We ran DFT-r2SCAN on Cu2 Rh1 Sn1 (P4/mmm, #123) and found that its ΔE_hull is 98 meV/atom, its cohesive energy per atom is 4.27 eV atom⁻¹, its DOS at the Fermi level is 0.56 per eV per atom, its unrenormalised electronic heat capacity coefficient is 5.32 mJ/(mol K²), its density ρ is 10.16 g/cc and its formation energy per atom including spin-orbit coupling is -0.144 eV atom⁻¹.
When Ag1 Au1 Ba2 Bi2 (P-6m2, #187) is calculated with r2SCAN+rVV10, the ΔE_hull is 1 meV/atom, the cohesive energy per atom is 3.61 eV atom⁻¹, the DOS at the Fermi level is 0.03 per eV per atom, the unrenormalised electronic heat capacity coefficient is 0.42 mJ/(mol K²), the density ρ is 8.51 g/cc and the formation energy per atom including spin-orbit coupling is -0.836 eV atom⁻¹.
When Cu2 Se1 Te2 Zr1 (C2/m, #12) is calculated with DFT-r2SCAN, the ΔE_hull is 21 meV/atom, the cohesive energy per atom is 4.12 eV atom⁻¹, the DOS at the Fermi level is 0.02 per eV per atom, the unrenormalised electronic heat capacity coefficient is 0.36 mJ/(mol K²), the density ρ is 6.22 g/cc and the formation energy per atom including spin-orbit coupling is -0.690 eV atom⁻¹.
We ran DFT-r2SCAN on Ta5NbRh2 (P-4m2) and found that its ΔE_hull is 0.0 meV/atom, its cohesive energy per atom is 7.49 eV atom⁻¹, its DOS at the Fermi level is 0.40 per eV per atom, its unrenormalised electronic heat capacity coefficient is 7.52 mJ/(mol K²), its density ρ is 14.71 g/cc and its formation energy per atom including spin-orbit coupling is -0.360 eV atom⁻¹.
When Mo2 Nb1 V1 (P4/mmm, #123) is calculated with DFT-r2SCAN, the ΔE_hull is 32 meV/atom, the cohesive energy per atom is 5.69 eV atom⁻¹, the DOS at the Fermi level is 0.60 per eV per atom, the unrenormalised electronic heat capacity coefficient is 5.64 mJ/(mol K²) and the density ρ is 8.99 g/cc.
When NiGe2 (Fm-3m) is calculated with DFT-r2SCAN, the ΔE_hull is 63 meV/atom, the cohesive energy per atom is 4.25 eV atom⁻¹, the DOS at the Fermi level is 0.34 per eV per atom, the unrenormalised electronic heat capacity coefficient is 2.40 mJ/(mol K²) and the density ρ is 7.39 g/cc.
We ran DFT-r2SCAN on La7 Y1 (Fm-3m, #225) and found that its ΔE_hull is 16 meV/atom, its cohesive energy per atom is 3.94 eV atom⁻¹, its DOS at the Fermi level is 1.64 per eV per atom, its unrenormalised electronic heat capacity coefficient is 31.04 mJ/(mol K²) and its density ρ is 6.02 g/cc.
When Cl6 Cs2 Cu2 Na1 (C2/m, #12) is calculated with r2SCAN+U+rVV10, the ΔE_hull is 52 meV/atom, the DOS at the Fermi level is 0.49 per eV per atom, the unrenormalised electronic heat capacity coefficient is 12.9 mJ/(mol K²) and the density ρ is 3.39 g/cc.
When Ca2MnPt3Si4 (P-4m2) is calculated with DFT-r2SCAN, the ΔE_hull is 0.0 meV/atom, the cohesive energy per atom is 5.21 eV atom⁻¹, the DOS at the Fermi level is 0.44 per eV per atom, the unrenormalised electronic heat capacity coefficient is 10.4 mJ/(mol K²), the density ρ is 7.98 g/cc and the formation energy per atom including spin-orbit coupling is -0.896 eV atom⁻¹.
When ThPdBeSi2 (I-4m2) is calculated with DFT-r2SCAN, the ΔE_hull is 11 meV/atom, the cohesive energy per atom is 5.34 eV atom⁻¹, the DOS at the Fermi level is 0.22 per eV per atom, the unrenormalised electronic heat capacity coefficient is 2.65 mJ/(mol K²), the density ρ is 8.00 g/cc and the formation energy per atom including spin-orbit coupling is -0.699 eV atom⁻¹.
We ran DFT-r2SCAN on Ca3 In7 Ir4 (C2/m, #12) and found that its ΔE_hull is 77 meV/atom, its cohesive energy per atom is 4.12 eV atom⁻¹, its DOS at the Fermi level is 0.45 per eV per atom, its unrenormalised electronic heat capacity coefficient is 14.7 mJ/(mol K²), its density ρ is 9.10 g/cc and its formation energy per atom including spin-orbit coupling is -0.426 eV atom⁻¹.
When Ce2 La3 P6 Th1 (C2/m, #12) is calculated with r2SCAN+rVV10, the ΔE_hull is 0.0 meV/atom, the cohesive energy per atom is 5.88 eV atom⁻¹, the DOS at the Fermi level is 0.46 per eV per atom, the unrenormalised electronic heat capacity coefficient is 12.8 mJ/(mol K²), the density ρ is 5.82 g/cc and the formation energy per atom including spin-orbit coupling is -1.801 eV atom⁻¹.